formula	symmetry	functional	remark	K/G	longitudinal sound velocity [km/s]	v_t [km/s]	average elastic wave velocity v_m [km/s]	Θ_D [K]	κ_ph,min [W/(m K)]
Sc₆GeAs₃S₂	C2/m	r2SCAN meta-GGA	metallic, and in good metals electrons carry most of the heat	1.50	6.26	3.72	4.12	454	1.0
CaAuInGa	C2/m	r2SCAN meta-GGA	metallic, and in good metals electrons carry most of the heat	1.73	3.86	2.21	2.45	262	0.59